rhombohedral Mg2Ni3Sb (R-3m); r2SCAN; average QTAIM atomic volume of Mg: 6.0 Å^3; average QTAIM atomic volume of Ni: 17.8 Å^3; average QTAIM atomic volume of Sb: 24.1 Å^3
monoclinic Cu8Au3 (C2/m); r2SCAN; average QTAIM atomic volume of Cu: 11.4 Å^3; average QTAIM atomic volume of Au: 18.1 Å^3
tetragonal FePt5Sb (P4/mmm); r2SCAN; average QTAIM atomic volume of Fe: 9.6 Å^3; average QTAIM atomic volume of Pt: 18.1 Å^3; average QTAIM atomic volume of Sb: 17.1 Å^3
L21 Ni2MnSb; r2SCAN; average QTAIM atomic volume of Ni: 12.6 Å^3; average QTAIM atomic volume of Mn: 11.0 Å^3; average QTAIM atomic volume of Sb: 18.6 Å^3
tetragonal YPt2AlSi (P4/nmm); r2SCAN; average QTAIM atomic volume of Y: 14.9 Å^3; average QTAIM atomic volume of Pt: 27.4 Å^3; average QTAIM atomic volume of Al: 6.9 Å^3; average QTAIM atomic volume of Si: 11.7 Å^3
Mg4Ir7As6 (Im-3m); r2SCAN; average QTAIM atomic volume of Mg: 5.5 Å^3; average QTAIM atomic volume of Ir: 19.9 Å^3; average QTAIM atomic volume of As: 17.6 Å^3
tetragonal Ra3TiO5 (I4/mcm); r2SCAN; average QTAIM atomic volume of Ra: 27.1 Å^3; average QTAIM atomic volume of Ti: 8.1 Å^3; average QTAIM atomic volume of O: 16.5 Å^3
orthorhombic YbPdGe (Imm2); r2SCAN; average QTAIM atomic volume of Yb: 15.6 Å^3; average QTAIM atomic volume of Pd: 21.9 Å^3; average QTAIM atomic volume of Ge: 20.3 Å^3
orthorhombic Y6RhS4 (Cmcm); r2SCAN; average QTAIM atomic volume of Y: 17.1 Å^3; average QTAIM atomic volume of Rh: 39.6 Å^3; average QTAIM atomic volume of S: 26.9 Å^3
monoclinic C10H11BrClNO3 (P2_1); r²SCAN+rVV10; average QTAIM atomic volume of C: 8.2 Å^3; average QTAIM atomic volume of H: 5.4 Å^3; average QTAIM atomic volume of O: 15.3 Å^3; average QTAIM atomic volume of N: 15.8 Å^3; average QTAIM atomic volume of Br: 33.0 Å^3; average QTAIM atomic volume of Cl: 28.7 Å^3
orthorhombic BaMg4Zn (Pmma); r2SCAN; average QTAIM atomic volume of Ba: 33.0 Å^3; average QTAIM atomic volume of Mg: 19.3 Å^3; average QTAIM atomic volume of Zn: 53.2 Å^3
tetragonal BaTiNiP2 (I-4m2); r2SCAN; average QTAIM atomic volume of Ba: 25.9 Å^3; average QTAIM atomic volume of Ti: 10.2 Å^3; average QTAIM atomic volume of Ni: 14.4 Å^3; average QTAIM atomic volume of P: 25.2 Å^3
tetragonal Ba2AmS6 (P4_2/nmc); r²SCAN+rVV10; average QTAIM atomic volume of Ba: 26.1 Å^3; average QTAIM atomic volume of Am: 17.9 Å^3; average QTAIM atomic volume of S: 27.0 Å^3
tetragonal BaSrFe2O6 (P4/mmm); r²SCAN+U; average QTAIM atomic volume of Ba: 19.7 Å^3; average QTAIM atomic volume of Sr: 15.1 Å^3; average QTAIM atomic volume of Fe: 6.9 Å^3; average QTAIM atomic volume of O: 11.8 Å^3
LaIr2In7 (I4/mmm); r2SCAN; average QTAIM atomic volume of La: 22.9 Å^3; average QTAIM atomic volume of Ir: 25.6 Å^3; average QTAIM atomic volume of In: 23.0 Å^3
orthorhombic YPtAl2 (Cmcm); r2SCAN; average QTAIM atomic volume of Y: 15.8 Å^3; average QTAIM atomic volume of Pt: 36.1 Å^3; average QTAIM atomic volume of Al: 12.1 Å^3
orthorhombic ScCo2GaC (Cmcm); r2SCAN; average QTAIM atomic volume of Sc: 10.4 Å^3; average QTAIM atomic volume of Co: 12.8 Å^3; average QTAIM atomic volume of Ga: 14.3 Å^3; average QTAIM atomic volume of C: 12.7 Å^3
monoclinic CsLiSO4; r2SCAN; average QTAIM atomic volume of Cs: 35.9 Å^3; average QTAIM atomic volume of Li: 3.0 Å^3; average QTAIM atomic volume of S: 3.4 Å^3; average QTAIM atomic volume of O: 17.2 Å^3
tetragonal Zn2AuGaTe4 (I-42m); r²SCAN+rVV10; average QTAIM atomic volume of Au: 28.9 Å^3; average QTAIM atomic volume of Zn: 16.9 Å^3; average QTAIM atomic volume of Ga: 18.0 Å^3; average QTAIM atomic volume of Te: 37.3 Å^3
tetragonal VNi4Al5 (P4/mmm); r2SCAN; average QTAIM atomic volume of V: 14.3 Å^3; average QTAIM atomic volume of Ni: 17.9 Å^3; average QTAIM atomic volume of Al: 7.4 Å^3
C10H12F2O2S (P21); r²SCAN+rVV10; average QTAIM atomic volume of C: 9.5 Å^3; average QTAIM atomic volume of H: 5.9 Å^3; average QTAIM atomic volume of O: 16.8 Å^3; average QTAIM atomic volume of S: 15.3 Å^3; average QTAIM atomic volume of F: 15.7 Å^3
Sr7Al10 (R-3m); r2SCAN; average QTAIM atomic volume of Sr: 22.7 Å^3; average QTAIM atomic volume of Al: 31.0 Å^3
monoclinic Bi3O4F (C2/c); r2SCAN; average QTAIM atomic volume of Bi: 21.1 Å^3; average QTAIM atomic volume of O: 15.0 Å^3; average QTAIM atomic volume of F: 17.6 Å^3
triclinic Rb2Pu3OsO12 (P-1); r²SCAN+U; average QTAIM atomic volume of Rb: 26.2 Å^3; average QTAIM atomic volume of Pu: 15.2 Å^3; average QTAIM atomic volume of Os: 9.5 Å^3; average QTAIM atomic volume of O: 14.3 Å^3
monoclinic Na2HfSe2S (C2/m); r2SCAN; average QTAIM atomic volume of Na: 9.3 Å^3; average QTAIM atomic volume of Hf: 13.0 Å^3; average QTAIM atomic volume of Se: 35.8 Å^3; average QTAIM atomic volume of S: 32.5 Å^3
La2IrPt3Al4 (P-4m2); r2SCAN; average QTAIM atomic volume of La: 20.9 Å^3; average QTAIM atomic volume of Ir: 27.1 Å^3; average QTAIM atomic volume of Pt: 31.6 Å^3; average QTAIM atomic volume of Al: 7.2 Å^3
orthorhombic GaSn (Pmmn); r2SCAN; average QTAIM atomic volume of Ga: 19.4 Å^3; average QTAIM atomic volume of Sn: 27.4 Å^3
triclinic MnTa3(PO4)6 (P1); r²SCAN+U; average QTAIM atomic volume of Mn: 7.5 Å^3; average QTAIM atomic volume of Ta: 8.9 Å^3; average QTAIM atomic volume of P: 2.8 Å^3; average QTAIM atomic volume of O: 16.3 Å^3
monoclinic La2PtAgZn (P2_1/m); r2SCAN; average QTAIM atomic volume of La: 24.5 Å^3; average QTAIM atomic volume of Pt: 26.9 Å^3; average QTAIM atomic volume of Ag: 30.0 Å^3; average QTAIM atomic volume of Zn: 18.6 Å^3
trigonal CsNaTiBr6 (P312); r²SCAN+rVV10; average QTAIM atomic volume of Cs: 39.7 Å^3; average QTAIM atomic volume of Na: 9.3 Å^3; average QTAIM atomic volume of Ti: 9.2 Å^3; average QTAIM atomic volume of Br: 40.4 Å^3
Mg2PuN3 (Pnma); r2SCAN; average QTAIM atomic volume of Mg: 5.0 Å^3; average QTAIM atomic volume of Pu: 15.2 Å^3; average QTAIM atomic volume of N: 15.4 Å^3
C10H13NO6 (P1); r²SCAN+rVV10; average QTAIM atomic volume of C: 9.0 Å^3; average QTAIM atomic volume of H: 4.4 Å^3; average QTAIM atomic volume of O: 16.4 Å^3; average QTAIM atomic volume of N: 12.8 Å^3